Within anisotropic Eliashberg theory in r2SCAN, ScPdCu4 [F-43m] is found to have an anisotropic Eliashberg Tc (r2SCAN, with any spin-orbit correction) of 0.2 K.